Computed values

| compound | symmetry | functional | result |
|---|---|---|---|
| Mn2Fe6O11 | C2/m | r2SCAN+rVV10 | unit-cell volume 404.3 Å³; number of atoms in the cell 38 |
| InYAl2N4 | P-42m | GGA-PBE | unit-cell volume (8 atoms) 109.1 Å³; volume per atom 13.63 Å³ |
| KGaPH | P3m1 | DFT-LDA | unit-cell volume (Z = 1) 74.78 Å³ |
| Ta2Ge | I4/mcm | mBEEF | unit-cell volume (Z = 4) 195.5 Å³ |
| In2GaBN4 | Pm | SevenNet-0 (machine-learned potential) | unit-cell volume (Z = 1) 96.76 Å³ |
| KAl(SO4)2 (aluminum potassium sulfate) | P-3m1 | r²SCAN | unit-cell volume 162.2 Å³; number of atoms in the cell 12; volume per atom 13.52 Å³ |
| Sr7ClF13 | P3 | r²SCAN | unit-cell volume (Z = 1) 331.8 Å³; volume per atom 15.80 Å³ |
| BaSrTi2O6 (BST50) | P4/mmm | r²SCAN | unit-cell volume (10 atoms) 123.8 Å³ |
| BaCuPaSe4 | P21/m | r2SCAN+rVV10 | unit-cell volume 359.0 Å³; number of atoms in the cell 14 |
| Pb3S2Se | I4/mmm | GGA-PBE | unit-cell volume 337.4 Å³; number of formula units Z 2 |
| CsLiTeBrCl5 | P1 | DFT-LDA | unit-cell volume 276.7 Å³; number of atoms in the cell 9 |
| InN (indium nitride) | - | SCAN | unit-cell volume (4 atoms) 62.37 Å³; volume per atom 15.59 Å³ |
| In2Ga3N5 | P42/mmc | r²SCAN | unit-cell volume 264.0 Å³; number of formula units Z 2 |
| AuF2 (gold difluoride) | Immm | DFT-LDA | unit-cell volume (6 atoms) 86.74 Å³ |
| ZrO2 (zirconium dioxide) | P42/nmc | GGA-PBE | unit-cell volume 69.29 Å³; number of atoms in the cell 6 |
| Ca4Ga2As2S3 | P-3m1 | r²SCAN | unit-cell volume (11 atoms) 255.0 Å³ |
| NaAgSc2Se4 | P4/mmm | r²SCAN | unit-cell volume 171.3 Å³; number of atoms in the cell 8 |
| cubic antiperovskite Ba3SbN | - | r2SCAN+rVV10 | unit-cell volume (5 atoms) 164.5 Å³; volume per atom 32.90 Å³ |
| NbSi | Cmmm | revPBE | unit-cell volume 64.14 Å³; number of atoms in the cell 4 |
| KBaCeTaO6 | F-43m | r²SCAN | unit-cell volume (Z = 4) 607.2 Å³; volume per atom 15.18 Å³ |
| RuGe | Pm-3m | GGA-PBEsol | unit-cell volume (2 atoms) 27.00 Å³ |
| Sc2AgC | R-3m | r2SCAN+SOC | unit-cell volume (hexagonal axes) 205.1 Å³; number of atoms in the cell 12 |
| Ba18Sr35ZnO54 | P1 | r²SCAN | unit-cell volume (108 atoms) 1990 Å³ |
| TaNbPt2Zn8 | C2/m | HSE | unit-cell volume (24 atoms) 361.9 Å³ |
| Y4SeS3Cl4 | Fmm2 | rVV10 | unit-cell volume 1307 Å³; number of formula units Z 4; volume per atom 27.23 Å³ |
| XeF2 (xenon difluoride) | I4/mmm | r2SCAN+D4 | unit-cell volume 125.9 Å³; number of formula units Z 2 |
| InGa3Se3S | P3m1 | MACE-MPA-0+D3(BJ) (machine-learned potential) | unit-cell volume 203.4 Å³; number of formula units Z 1 |
| In2Ga3AlP4Sb2 | Cm | PET-MAD-S 1.6 (machine-learned potential) | unit-cell volume 595.3 Å³; number of atoms in the cell 24 |
| Ni2P | P-62m | GGA-PBEsol | unit-cell volume 96.82 Å³; number of atoms in the cell 9 |
| BaHg2BiSb | P21/m | GGA-PBEsol | unit-cell volume 309.1 Å³; number of formula units Z 2 |
| In2GaAuO6 | P-1 | r²SCAN | unit-cell volume 115.6 Å³; number of atoms in the cell 10 |
| InCl2 (indium(II) chloride) | Pnna | HSE | unit-cell volume (Z = 8) 818.4 Å³ |